## beta-NiMn
DFT-r2SCAN results
unit cell volume (2 atoms): 24.93 Å³

## wurtzite-stannite Ag$_2$ZnSiS$_4$
DFT-PBEsol results
conventional cell volume: 322.1 Å³
number of formula units Z: 2
volume per atom: 20.13 Å³

## GdPt$_3$ (#194)
DFT-r2SCAN results
unit cell volume: 141.8 Å³
number of atoms in the cell: 8

## hexagonal diamond Si
spline MEAM (force field) results
unit cell volume: 80.27 Å³
number of atoms in the cell: 4

## fluorite-type SrCl$_2$
DFT (LDA) results
unit cell volume (Z = 4): 317.5 Å³

## IrAgCu$_3$ (#8)
DFT (LDA) results
unit-cell volume: 127.4 Å³
number of atoms in the cell: 10

## Co4Pt3 (I4/mmm)
DFT-r2SCAN results
cell volume: 180.3 Å³
number of formula units Z: 2

## GaAl (#8)
WC results
unit cell volume (12 atoms): 204.2 Å³
volume per atom: 17.01 Å³

## Sc4SnC2Se (P-6m2)
PET-OMat-S (machine-learned potential) results
volume of the unit cell: 140.3 Å³
number of atoms in the cell: 8

## Ti$_3$TaSi$_8$ (#21)
DFT-r2SCAN results
volume of the unit cell (24 atoms): 337.9 Å³
volume per atom: 14.08 Å³

## TiTa$_3$O$_8$ (#10)
PET-OMat-S (machine-learned potential) results
unit-cell volume (Z = 1): 140.7 Å³

## MgZn$_3$O$_4$ (#6)
rigid-ion Morse (force field) results
volume of the conventional unit cell (16 atoms): 188.3 Å³
volume per atom: 11.77 Å³

## MgZrPt$_2$Bi$_2$ (#122)
DFT-r2SCAN results
volume of the conventional unit cell: 547.9 Å³
number of formula units Z: 4

## ZnSi (Pnma)
vdW-DF-cx results
cell volume (8 atoms): 130.4 Å³

## Ga$_2$TeSe (#160)
PBE+D3(BJ) results
cell volume V (hexagonal axes): 326.4 Å³
number of atoms in the cell: 12

## Ti$_6$Sn$_2$As (#189)
DFT-r2SCAN results
unit-cell volume: 161.2 Å³
number of formula units Z: 1